DFT results

At the DFT (r2SCAN) level, Tl4CdHgTe4 in P2/m (remark: doubtful: it relaxed to a cell whose proportions differ from the given one's by over 8%) shows an extinction coefficient at 193 nm of 1.646.